DFT results

Q: What does PBEsol+DMFT give for Pd3Pt3Ge8 (P2/m) (ordered P2/m structure with 100% unlike-atom pairs)?
A: The electronic heat capacity coefficient γ is 10.30 mJ/(mol K²).

Task: estimate the DFT-r2SCAN result for CrN (P63/mmc).
Answer: energy above hull 223 meV/atom, cohesive energy 4.78 eV/atom, states at Fermi level 0.12 per eV per atom, unenhanced Sommerfeld coefficient 0.56 mJ/(mol K²) and density 6.24 g/cm³
When CrN (NaCl type, Fm-3m) is measured, the cohesive energy is 5.14 eV per atom and the density is 6.1 g/cm³ (X-ray density, X-ray powder diffraction).

Task: estimate the r²SCAN, harmonic, at constant volume result for Cu3As (tricopper arsenide) (Pm-3m).
Answer: harmonic heat capacity at 298 K by r2SCAN 96.0 J/(mol K)
Measurements on Cu3As (phase not stated) find a heat capacity of 93.1 J/(mol K) (298 K).

Q: What does DFT-r2SCAN give for SnP3 (tin triphosphide) (R-3m)?
A: The vibrational entropy (50 K) is 11.2 J/(mol K), the vibrational entropy (100 K) is 36.0 J/(mol K), the vibrational entropy (200 K) is 80.4 J/(mol K), the vibrational entropy (298 K) is 114.0 J/(mol K), the vibrational entropy (600 K) is 179.2 J/(mol K) and the vibrational entropy (1000 K) is 229.2 J/(mol K).

Task: estimate the DFT-r2SCAN result for RaPtH3 (C2/c).
Answer: energy above hull 44 meV/atom, cohesive energy 3.42 eV/atom, states at Fermi level 0.14 per eV per atom, unenhanced Sommerfeld coefficient 1.65 mJ/(mol K²), density 8.38 g/cm³ and formation energy with spin-orbit coupling -0.577 eV/atom

Q: What does PBEsol+DMFT give for Ta4NbVN6 (P-6)?
A: The electronic heat capacity coefficient γ is 4.40 mJ/(mol K²).

Q: What does DFT-r2SCAN give for MgZnS2 (Pna21)?
A: The vibrational entropy (50 K) is 9.6 J/(mol K), the vibrational entropy (100 K) is 32.4 J/(mol K), the vibrational entropy (200 K) is 76.0 J/(mol K), the vibrational entropy (298 K) is 109.6 J/(mol K), the vibrational entropy (600 K) is 175.2 J/(mol K) and the vibrational entropy (1000 K) is 225.2 J/(mol K).

Task: estimate the DFT-r2SCAN result for Sr4Pd5Zn3 (P-6m2).
Answer: energy above hull 58 meV/atom, cohesive energy 3.24 eV/atom, states at Fermi level 0.43 per eV per atom, unenhanced Sommerfeld coefficient 12.1 mJ/(mol K²) and density 6.26 g/cm³

Task: estimate the PBEsol+DMFT result for YCoRuGe2 (I-4m2).
Answer: electronic heat capacity coefficient γ 5.645 mJ/(mol K²)

Task: estimate the DFT-r2SCAN result for Zr4Ir (I4/m).
Answer: energy above hull 59 meV/atom, cohesive energy 6.38 eV/atom, states at Fermi level 1.03 per eV per atom, unenhanced Sommerfeld coefficient 12.15 mJ/(mol K²), density 8.88 g/cm³ and formation energy with spin-orbit coupling -0.396 eV/atom

Task: estimate the r²SCAN+rVV10 result for amorphous Ta59Sc23Ti13La5 oxide (remark: a learned potential made the glass).
Answer: vibrational entropy at 300 K 2.36 k_B per atom and zero-point energy 71.0 meV/atom

Task: estimate the r²SCAN+rVV10 result for Tl2Mn3Te6 (C2/m).
Answer: energy above hull 26 meV/atom, cohesive energy 3.14 eV/atom, states at Fermi level 0.39 per eV per atom, unenhanced Sommerfeld coefficient 10.2 mJ/(mol K²), density 6.88 g/cm³ and formation energy with spin-orbit coupling -0.388 eV/atom